Simulation summary

Task: estimate the r2SCAN meta-GGA result for IrRh₂Cr in Amm2.
Answer: density of states at the Fermi level with spin-orbit coupling 0.95 per eV per atom and cohesive energy including spin-orbit coupling 5.26 eV/atom

Task: estimate the r2SCAN meta-GGA result for Sr2In5Sn4 in C2/m.
Answer: density of states at the Fermi level with spin-orbit coupling 0.38 per eV per atom

Q: What does r2SCAN+rVV10 give for BaZn3Sb3 in R-3?
A: The density of states at the Fermi level with spin-orbit coupling is 0.32 per eV per atom.

Task: estimate the r2SCAN meta-GGA result for CoPtGe4 in R-3m.
Answer: density of states at the Fermi level with spin-orbit coupling 0.23 per eV per atom

Task: estimate the r2SCAN meta-GGA result for Mg4PdAgAu2 in R-3m.
Answer: density of states at the Fermi level with spin-orbit coupling 0.24 per eV per atom

Q: What does r2SCAN meta-GGA give for SnPbCs in P4/nmm?
A: The density of states at the Fermi level with spin-orbit coupling is 0.25 per eV per atom.

Task: estimate the r2SCAN+rVV10 result for InPd₃Ba₂Sb₄ in P4̄m2.
Answer: density of states at the Fermi level with spin-orbit coupling 0.38 per eV per atom

Task: estimate the r2SCAN meta-GGA result for Rh₂RuHfB in P4/mmm.
Answer: density of states at the Fermi level with spin-orbit coupling 0.62 per eV per atom and cohesive energy including spin-orbit coupling 6.47 eV/atom

Task: estimate the r2SCAN meta-GGA result for ZnIr₂Ca₂ in C2/c.
Answer: density of states at the Fermi level with spin-orbit coupling 0.56 per eV per atom and cohesive energy including spin-orbit coupling 4.12 eV/atom

Q: What does r2SCAN meta-GGA give for Sn₂Pt₉Ta in P4/mmm?
A: The density of states at the Fermi level with spin-orbit coupling is 0.32 per eV per atom.

Task: estimate the r2SCAN meta-GGA result for IrMnGe in P6̄2m.
Answer: density of states at the Fermi level with spin-orbit coupling 0.38 per eV per atom

Q: What does r2SCAN+rVV10 give for Fr2NaI in P4/mmm?
A: The density of states at the Fermi level with spin-orbit coupling is 0.33 per eV per atom.